ScRu₂GeSi (space group I4mm, no. 107) | PBEsol+DMFT | Sommerfeld constant: 6.500 mJ/(mol K²)
MgNb₂Ir₃ (space group P4/mmm, no. 123) | r2SCAN | energy above the ground-state hull: 36 meV/atom | cohesive energy: 6.54 eV/atom | density of states at the Fermi level: 0.78 per eV per atom | band value of the electronic specific heat coefficient: 10.98 mJ/(mol K²) | D_calc: 13.93 g/cc | spin-orbit-corrected formation energy per atom: -0.542 eV/atom
Ag₄Br₅F₂ (space group C2/m, no. 12) | r²SCAN+rVV10 | energy above the ground-state hull: 8 meV/atom | cohesive energy: 2.60 eV/atom | density of states at the Fermi level: 0.45 per eV per atom | band value of the electronic specific heat coefficient: 11.6 mJ/(mol K²) | D_calc: 5.68 g/cc
Sr₈ZnBi₅ (space group I-4, no. 82) | r²SCAN+rVV10 | energy above the ground-state hull: 76 meV/atom | cohesive energy: 3.10 eV/atom | density of states at the Fermi level: 0.14 per eV per atom | band value of the electronic specific heat coefficient: 4.5 mJ/(mol K²) | D_calc: 5.83 g/cc | spin-orbit-corrected formation energy per atom: -0.948 eV/atom
Gd₃Au₃Bi₄ (space group I-43d, no. 220) | r²SCAN+rVV10 | CV at 50 K: 152 J/(mol K) | CV at 100 K: 216 J/(mol K) | CV at 200 K: 240 J/(mol K) | CV at 298 K: 245 J/(mol K) | CV at 600 K: 248 J/(mol K) | CV at 1000 K: 249 J/(mol K)
RbGaS₂ (space group C2/c, no. 15) | r²SCAN+rVV10 | CV at 50 K: 34.4 J/(mol K) | CV at 100 K: 60.0 J/(mol K) | CV at 200 K: 83.6 J/(mol K) | CV at 298 K: 91.6 J/(mol K) | CV at 600 K: 97.6 J/(mol K) | CV at 1000 K: 98.8 J/(mol K)
LaTa₇O₁₉ (space group P-6c2, no. 188) | r2SCAN | CV at 50 K: 81 J/(mol K) | CV at 100 K: 211 J/(mol K) | CV at 200 K: 400 J/(mol K) | CV at 298 K: 502 J/(mol K) | CV at 600 K: 618 J/(mol K) | CV at 1000 K: 651 J/(mol K)
SiC (space group I2₁2₁2₁, no. 24) | r2SCAN | lowest optical-branch frequency at the BZ center (negative for an imaginary mode): 251.7 cm^-1 | average linear CTE at 300 K: 2.623 ×10⁻⁶ K⁻¹ | Grüneisen parameter at 300 K: 0.644 | isobaric heat capacity at 300 K: 30.54 J/(mol K) | standard entropy at 298.15 K: 21.78 J/(mol K) [measured: SiC (hexagonal, P63mc): linear thermal expansion coefficient = 4.7 10⁻⁶/K (mean value, temperature range unclear); SiC (phase not stated): Grüneisen parameter = 0.76 (300 K), heat capacity = 26.8 J/(mol K) (298 K), standard entropy = 16.61 J/(mol K) (298.15 K)]
Ni3Cu (space group P4/mmm) | r2SCAN | energy above the ground-state hull: 32 meV/atom | cohesive energy: 4.43 eV/atom | density of states at the Fermi level: 0.78 per eV per atom | band value of the electronic specific heat coefficient: 7.36 mJ/(mol K²) | D_calc: 9.28 g/cc
ordered YTaGe₀.₅Si₀.₅ (space group P4mm, no. 99) | r2SCAN | energy above the ground-state hull: 45 meV/atom | cohesive energy: 6.14 eV/atom | density of states at the Fermi level: 0.31 per eV per atom | band value of the electronic specific heat coefficient: 2.19 mJ/(mol K²) | D_calc: 8.48 g/cc | spin-orbit-corrected formation energy per atom: -0.689 eV/atom
YZr₃ (space group Cmcm, no. 63) | r2SCAN | energy above the ground-state hull: 80 meV/atom | cohesive energy: 5.22 eV/atom | density of states at the Fermi level: 0.64 per eV per atom | band value of the electronic specific heat coefficient: 6.04 mJ/(mol K²) | D_calc: 5.94 g/cc
MgNi2 (space group Fd-3m) | r²SCAN, harmonic | upper-to-lower edge frequency ratio of the lowest phonon band gap (r2SCAN, 1 if no gap): 1 | phonon zero-point energy computed with the r2SCAN functional: 38.8 meV/atom | vibrational contribution to the entropy at 298 K using the r²SCAN functional: 82.5 J/(mol K) [measured: MgNi2 (P63/mmc): standard entropy = 88.7 J/(mol K) (298 K)]
tetragonal Fe2B (space group I4/mcm), double counting: fixed, bands: pbesol, kelvin: 600 | PBEsol+DMFT at 600 K with a fixed double counting, paramagnetic | Eg (DMFT, paramagnetic): 0.0 eV | DMFT quasiparticle mass enhancement m*/mb: 2.52 | electronic specific heat coefficient γ per formula unit from dynamical mean-field theory: 45.8 mJ/(mol K²) | largest long-time local moment (z component, paramagnetic DMFT): 1.09 μ_B | maximum instantaneous local moment along a single axis (DMFT): 2.03 μ_B [measured: Fe2B (I4/mcm): band gap = 0 eV (a metal, no gap), Sommerfeld coefficient = 10.641 mJ/(mol K²)]
Sc₅FeCu₄ (space group P4/mmm, no. 123) | r2SCAN | energy above the ground-state hull: 49 meV/atom | cohesive energy: 4.23 eV/atom | density of states at the Fermi level: 0.82 per eV per atom | band value of the electronic specific heat coefficient: 19.2 mJ/(mol K²) | D_calc: 5.25 g/cc
VNiB (space group P-62m, no. 189), double counting: fixed, bands: pbesol, kelvin: 600 | PBEsol+DMFT at 600 K with a fixed double counting | proportion of states on the magnetic ions at the poorer edge of the DMFT band gap, defined as 0 if the gap is absent or set by a broad band: 0.00 % | electronic heat capacity coefficient by DMFT: 3.6 mJ/(mol K²)
Ca₃Pt₇Ga₂ (space group R-3m, no. 166) | r2SCAN | energy above the ground-state hull: 9 meV/atom | cohesive energy: 5.28 eV/atom | density of states at the Fermi level: 0.35 per eV per atom | band value of the electronic specific heat coefficient: 9.8 mJ/(mol K²) | D_calc: 12.29 g/cc | spin-orbit-corrected formation energy per atom: -0.944 eV/atom